Task: estimate the r2SCAN+rVV10 result for rock-salt BaS in Fm-3m.
Answer: volume of the unit cell 261.2 Å³, number of atoms in the cell 8 and volume per atom 32.65 Å³